| crystal | space group | functional | result | measured |
|---|---|---|---|---|
| V5Li3O8 | R-3m, no. 166 | r2SCAN+U | density 4.56 g cm⁻³; energy above the lowest-energy combination of other phases 0 meV/atom | - |
| CrNaAs | P4/nmm, no. 129 | PBE | density 4.35 g cm⁻³; energy above the lowest-energy combination of other phases 14 meV/atom; cohesive energy 2.99 eV atom⁻¹; density of states at the Fermi energy 0.62 per eV per atom | - |
| InPt2La | P63/mmc, no. 194 | r2SCAN | density 12.13 g cm⁻³; energy above the lowest-energy combination of other phases 4 meV/atom; cohesive energy 5.45 eV atom⁻¹; density of states at the Fermi energy 0.49 per eV per atom | - |
| ZnRhTh | Pnma, no. 62 | r2SCAN | density 11.03 g cm⁻³; energy above the lowest-energy combination of other phases 5 meV/atom; cohesive energy 5.05 eV atom⁻¹; density of states at the Fermi energy 0.50 per eV per atom | - |
| Zr2NiGa3 | Cm | r2SCAN | density 7.52 g cm⁻³; energy above the lowest-energy combination of other phases 16 meV/atom; cohesive energy 4.74 eV atom⁻¹; density of states at the Fermi energy 0.46 per eV per atom | - |
| Pd3Cs2S4 | Fmmm, no. 69 | PBE | density 4.66 g cm⁻³; energy above the lowest-energy combination of other phases -116 meV/atom; cohesive energy 3.53 eV atom⁻¹ | Pd3Cs2S4 (C2/m): density 5.07 g/cm³ (X-ray) |
| PbTeO3 | P41 | r2SCAN | density 7.36 g cm⁻³; energy above the lowest-energy combination of other phases -10 meV/atom; cohesive energy 3.94 eV atom⁻¹ | PbTeO3 (triclinic, P-1): density 7.356 g/cm³ (X-ray density) |
| In3Se2Cl5 | R3, no. 146 | r2SCAN+rVV10 | density 4.24 g cm⁻³; energy above the lowest-energy combination of other phases 31 meV/atom; cohesive energy 3.17 eV atom⁻¹ | - |
| plutonium monoboride (PuB) | I4/mmm, no. 139 | PBE | density 12.39 g cm⁻³; energy above the lowest-energy combination of other phases 784 meV/atom; cohesive energy 4.34 eV atom⁻¹; density of states at the Fermi energy 2.62 per eV per atom | PuB (Fm-3m): density 13.935 g/cm³ (X-ray density) |
| Pt3Re4 | P4/mmm, no. 123 | r2SCAN | density 19.74 g cm⁻³; energy above the lowest-energy combination of other phases 600 meV/atom; cohesive energy 6.37 eV atom⁻¹; density of states at the Fermi energy 0.77 per eV per atom | - |
| FeKH3 | P63/mmc, no. 194 | PBE | density 2.45 g cm⁻³; energy above the lowest-energy combination of other phases -12 meV/atom; cohesive energy 2.61 eV atom⁻¹; density of states at the Fermi energy 0.45 per eV per atom | - |
| KAgTa2O6 | Fm-3m | r2SCAN | density 8.00 g cm⁻³; cohesive energy 6.24 eV atom⁻¹ | - |
| Eu4CaCl4F6 | I4/mmm, no. 139 | r2SCAN | density 5.51 g cm⁻³; energy above the lowest-energy combination of other phases 7 meV/atom; cohesive energy 5.06 eV atom⁻¹ | - |
| Pd4BaCsAs4 | P4/mmm, no. 123 | r2SCAN | density 6.81 g cm⁻³; cohesive energy 3.71 eV atom⁻¹; density of states at the Fermi energy 0.649 per eV per atom | - |
| SnZr3 | Cmcm, no. 63 | r2SCAN | density 7.29 g cm⁻³; cohesive energy 5.48 eV atom⁻¹; density of states at the Fermi energy 0.69 per eV per atom | - |
| TlNa2K | Fm-3m, no. 225 | r2SCAN | density 3.51 g cm⁻³; energy above the lowest-energy combination of other phases 62 meV/atom; cohesive energy 1.32 eV atom⁻¹; density of states at the Fermi energy 0.83 per eV per atom | - |
| InEuLiS3 | Cmcm, no. 63 | r2SCAN+rVV10 | density 4.74 g cm⁻³; energy above the lowest-energy combination of other phases 163 meV/atom; cohesive energy 4.07 eV atom⁻¹; density of states at the Fermi energy 0.11 per eV per atom | - |
| NaLi5B2N4 | Cmmm | r2SCAN | density 1.88 g cm⁻³; energy above the lowest-energy combination of other phases 29 meV/atom; cohesive energy 4.27 eV atom⁻¹ | - |
| InPtNd | Pnma, no. 62 | PBE | density 10.70 g cm⁻³; energy above the lowest-energy combination of other phases 21 meV/atom; density of states at the Fermi energy 0.53 per eV per atom | - |
| Fe2Ba2CsF11 | I4/mmm, no. 139 | r2SCAN+U | density 4.33 g cm⁻³; energy above the lowest-energy combination of other phases -6 meV/atom | - |
| manganese chromate (MnCrO4) | Cmmm, no. 65 | r2SCAN+rVV10 | density 5.11 g cm⁻³; energy above the lowest-energy combination of other phases 20 meV/atom; cohesive energy 5.24 eV atom⁻¹; density of states at the Fermi energy 0.14 per eV per atom | - |
| Be2Pd2Ru | I4/mmm, no. 139 | r2SCAN | density 9.41 g cm⁻³; cohesive energy 4.74 eV atom⁻¹; density of states at the Fermi energy 0.70 per eV per atom | - |
| Ir2Ba2Rb2O9 | P-3m1, no. 164 | r2SCAN | density 6.86 g cm⁻³; cohesive energy 4.69 eV atom⁻¹ | - |
| PtRu2SiP | P3m1, no. 156 | r2SCAN | density 10.55 g cm⁻³; energy above the lowest-energy combination of other phases 53 meV/atom; cohesive energy 5.85 eV atom⁻¹; density of states at the Fermi energy 0.25 per eV per atom | - |